Task: estimate the DFT (r2SCAN) result for AgTaSc (space group P4/nmm).
Answer: theoretical band gap including spin-orbit coupling 0.00 eV

Task: estimate the hybrid DFT (HSE06) result for GaNi₆Co (space group P4/mmm).
Answer: D(E) averaged from about 0.2 eV below to about 0.2 eV above E_F 0.218 states/eV per atom, spin polarization P close to the Fermi level -10.59 % and maximum spin magnetic moment on a single atom 2.294 μ_B

Q: What does DFT (r2SCAN) give for BiCo₂Ho₅ (space group I4/mcm)?
A: The DOS at the Fermi level is 0.59 per eV per atom.

Task: estimate the DFT (r2SCAN) result for Mn₅WTa₄ (space group P4/mmm) (remark: metallic, and in good metals electrons carry most of the heat).
Answer: Pugh's ductility index (B/G) 2.00, longitudinal sound velocity 5.60 km s⁻¹, transverse elastic wave velocity v_t 3.07 km s⁻¹, v_m 3.42 km s⁻¹, T_D 423 K and lower limit of lattice thermal conductivity 1.1 W/(m K)

Q: What does DFT (r2SCAN) give for CaPt4Ga2 (space group P42/mnm)?
A: The ⟨ε_2^inter⟩ (800–2500 nm) is 21.

Q: What does DFT (r2SCAN) give for HfSiC2 (space group Pmc21) (remark: doubtful)?
A: The CBM effective mass is 0.76 m₀.

Task: estimate the the study of a defect (r²SCAN, against HSE06's band edges, with one trapped carrier's self-interaction removed) result for Li on Mg's site in KMgP (space group P4/nmm).
Answer: ΔE_f of the defect at midgap under optimal growth conditions for its formation -0.01 eV

Task: estimate the DFT (r2SCAN) result for Ni₂La₂Ge (space group Immm).
Answer: main component V_zz of the EFG tensor at La 9.67 ×10²¹ V/m², asymmetry parameter of the electric field gradient at La 0.03, magnitude of C_Q(La) 48.2 MHz, highest nuclear quadrupole resonance frequency of lanthanum 10.3 MHz, main component V_zz of the EFG tensor at Ni 7.42 ×10²¹ V/m² and asymmetry parameter of the electric field gradient at Ni 0.09

Task: estimate the r²SCANh result for SnTi₂O₆ (space group P-31m).
Answer: volume 10.7 Å³ per atom

Task: estimate the SevenNet-l3i5+D3(BJ) (machine-learned potential) result for Sb8S9 (space group R-3m) (-0.8% uniaxial strain along [1-100]).
Answer: strain energy per atom 0.195 meV per atom and uniaxial normal stress (compression negative) -0.320 GPa

Q: What does DFT (r2SCAN) give for Ba₂YbB₂O₆Cl (space group P2₁/m) (300 K)?
A: The median mean free path of heat-carrying phonons is 21 nm, the v_median of heat-carrying phonons is 2.1 km s⁻¹ and the median lifetime of heat-carrying phonons is 7.5 ps.

Task: estimate the DFT (r2SCAN) result for ScNdGe (space group I4/mmm).
Answer: DOS at the Fermi level 0.49 per eV per atom

Q: What does DFT (r2SCAN) give for Zr₂Y₂O₇ (space group Fd-3m)?
A: The mean vibrational wavenumber of the Y sublattice is 143 1/cm, the mean vibrational wavenumber of the Zr sublattice is 223 1/cm and the mean vibrational wavenumber of the O sublattice is 408 1/cm.

Q: What does SevenNet-l3i5 (machine-learned potential) give for Sc4Zr (space group I4/m)?
A: The lowest optical-branch frequency at the BZ center (negative for an imaginary mode) is 123.0 1/cm.

Task: estimate the r²SCAN+U+rVV10 and r²SCAN+U result for O3-NiO₂.
Answer: dimensionless Fröhlich coupling strength for electrons 0.281, stabilisation energy of the electron polaron 24 meV, electron polaron mass 0.95 m₀, hole Fröhlich coupling constant 0.544, polaron binding energy E_p (holes) 46 meV and hole polaron effective mass 3.3 m₀

Task: estimate the DFT (PBEsol) result for TiAs (space group P-6m2).
Answer: magnetic moment 0.37 μB per atom